| Compound | Space group | Functional | Result | experiment |
|---|---|---|---|---|
| tetragonal Ir1 La1 N1 P1 | P4/nmm, No. 129 | r²SCAN | modulus of rigidity 102 GPa; Young's modulus E 258 GPa; ν 0.27; mass density 9.83 g/cc; bulk modulus (K) 185 GPa; universal anisotropy 0.39 | - |
| Sr2Ir2Cu | Immm | r²SCAN | modulus of rigidity 38.5 GPa; Young's modulus E 101 GPa; ν 0.31; mass density 9.28 g/cc; bulk modulus (K) 82.7 GPa; universal anisotropy 0.84 | - |
| tetragonal Al2 Nb1 Ni4 Sc1 | P4/mmm, No. 123 | r²SCAN | modulus of rigidity 62.7 GPa; Young's modulus E 167 GPa; ν 0.33; mass density 6.60 g/cc; bulk modulus (K) 163 GPa; universal anisotropy 0.41 | - |
| TaNbRuPt | Pmmm | r²SCAN | modulus of rigidity 96.5 GPa; Young's modulus E 258 GPa; ν 0.33; mass density 14.9 g/cc; bulk modulus (K) 257 GPa; universal anisotropy 1.0 | - |
| C4H6CuN8 | P21/c | r²SCAN+rVV10 | modulus of rigidity 7.7 GPa; Young's modulus E 20.2 GPa; ν 0.31; mass density 1.86 g/cc; bulk modulus (K) 13.5 GPa; universal anisotropy 5.1 | - |
| VRh6Sb | P4/mmm | r²SCAN | modulus of rigidity 126 GPa; Young's modulus E 323 GPa; ν 0.28; mass density 11.5 g/cc; bulk modulus (K) 246 GPa; universal anisotropy 0.24 | - |
| orthorhombic Au5 Pd6 Sc1 | Immm, No. 71 | r²SCAN | modulus of rigidity 48.2 GPa; Young's modulus E 132 GPa; ν 0.37; mass density 14.2 g/cc; bulk modulus (K) 163 GPa; universal anisotropy 1.3 | - |
| orthorhombic Ca1 Cd1 Pt1 | Pnma, No. 62 | r²SCAN | modulus of rigidity 26.4 GPa; Young's modulus E 71.2 GPa; ν 0.35; mass density 8.72 g/cc; bulk modulus (K) 76.5 GPa; universal anisotropy 0.49 | - |
| LaB7C3N4 | P63/m | r²SCAN | modulus of rigidity 66 GPa; Young's modulus E 169 GPa | - |
| La3RuPd | P-1 | r²SCAN | modulus of rigidity 15.8 GPa; Young's modulus E 42.3 GPa; ν 0.34; mass density 7.25 g/cc; bulk modulus (K) 40.8 GPa; universal anisotropy 1.1 | - |
| cubic Bi1 N1 Sr3 | Pm-3m, No. 221 | r²SCAN | modulus of rigidity 40 GPa; Young's modulus E 94 GPa | - |
| monoclinic Al3 C3 Cr4 V2 | C2/c, No. 15 | r²SCAN | modulus of rigidity 131 GPa; Young's modulus E 308 GPa; ν 0.17; mass density 5.15 g/cc; bulk modulus (K) 157 GPa; universal anisotropy 0.02 | - |
| trirutile lithium hexafluorogermanate | - | r²SCAN+rVV10 | modulus of rigidity 36 GPa; Young's modulus E 91 GPa | - |
| HfSe2 | R-3m | r²SCAN+rVV10 | modulus of rigidity 18.4 GPa; Young's modulus E 46.8 GPa; ν 0.27; mass density 7.20 g/cc; bulk modulus (K) 26.9 GPa; universal anisotropy 10 | HfSe2 (P-3m1): density 7.46 g/cm³ |
| antiperovskite Mn<sub>3</sub>ZnN | - | r²SCAN | modulus of rigidity 79.1 GPa; Young's modulus E 198 GPa; ν 0.25; mass density 6.62 g/cc; bulk modulus (K) 132 GPa; universal anisotropy 0.00 | - |
| Cs2Hg3I8 | Cm | r²SCAN+rVV10 | modulus of rigidity 4.6 GPa; Young's modulus E 12.0 GPa; ν 0.30; mass density 5.39 g/cc; bulk modulus (K) 9.9 GPa; universal anisotropy 1.7 | density 5.14 g/cm³ (single crystal) |